DFT results

At the r²SCAN level, Am₃O₄Br in No. 63 shows a hole mass (along a) of 5.1 m_e and a hole mass (along b) of 24 m_e.

According to r²SCAN, PdHfAs in No. 189 has a reflectance (450 nm) of 43 %, a reflectance (550 nm) of 44 %, a reflectance (633 nm) of 45 % and a reflectance (650 nm) of 45 %.

At the r²SCAN level, BiLaNaKO₅ in No. 129 shows an electron density of states mass of 0.50 m_e, an effective density of conduction states at 300 K of 8.9e+18 per cm³, a distance to the next conduction band of 0.70 eV, a hole mass of 2.6 m_e, a hole density of states mass of 12 m_e and an effective density of valence states at 300 K of 9.9e+20 per cm³.

According to r²SCAN+rVV10, the ML MoSi₂N₄/Pt(111) interface has a unrelaxed work of separation of 0.552 J/m², a spacing of 3.11 Å, a work function of the contact of 5.82 eV and a change of vacuum level on adding the sheet of -0.921 eV.

At the AM05 level, MnTi₃Hf₂ in No. 166 shows a calculated band gap of 0.00 eV.

According to r²SCAN, Pt₅CaB₂ in No. 71 has an absorption of a small sphere in water (400 to 700 nm) of 14 μm²/μm³ and an absorption of a small sphere in water (700 to 1350 nm) of 4.7 μm²/μm³.

According to PBEsol, CdAlF5 in Immm has a volume of 13.2 Å³/atom.

At the r²SCAN level, PtNiSrGe₂ in No. 119 shows a states at the Fermi level per eV per atom of its element (Sr 4d) of 0.43, a states at the Fermi level per eV per atom of its element (Ni 3d) of 0.88, a states at the Fermi level per eV per atom of its element (Pt 5d) of 0.45, a states at the Fermi level per eV per atom of its element (Ge 4s) of 0.052 and a states at the Fermi level per eV per atom of its element (Ge 4p) of 0.44.

According to r²SCAN, K3ReF8 in P63mc has a nearest neighbours (Re–F) of 1.93 Å and a nearest neighbours (K–F) of 2.67 Å.

At the SevenNet-0 (machine-learned potential) level, Ba2AlBiO6 in Fm-3m shows a lowest optical phonon at the zone centre (negative if imaginary) of 117.5 cm⁻¹.

At the r²SCAN level, chromium sesquiselenide in No. 167 shows an electrons per atom (filled shells, Cr 3d) of 4.7, a band centre from the valence band top (filled shells, Cr 3d) of -2.67 eV, an electrons per atom (filled shells, Se 4p) of 4.6 and a band centre from the valence band top (filled shells, Se 4p) of -3.36 eV.

At the r²SCAN level, PuAg₂F₆ in No. 71 shows a sizes of spin moments (with spin-orbit coupling, Pu) of 3.41 μB.

At the r²SCAN shifted to the HSE06 gap level, HfNiSr₂S₅ in No. 36 shows a calculated onset above band gap of 0.22 eV, an onset of direct absorption at 10 per μm of 2.45 eV, a direct absorption at 589 nm of 2.5 per μm and an efficiency of an ideal solar cell 0.5 μm thick by direct absorption of 25.0 %.

According to r²SCAN shifted to the HSE06 gap, HfGaInF₆ in No. 5 has an onset of direct absorption at 1 per μm of 4.97 eV, a calculated onset above band gap of 0.46 eV, an onset of direct absorption at 10 per μm of 4.98 eV, a direct absorption at 589 nm of 0.00 per μm and an efficiency of an ideal solar cell 0.5 μm thick by direct absorption of 0.0 %.

At the r²SCAN level, RhCr₃P₄ in No. 6 shows a bulk modulus of 111 GPa.

At the PBEsol level, hexagonal lanthanum sesquioxide (remark: doubtful) shows a hole mass (harmonic mean over directions) of 1.556 m_e.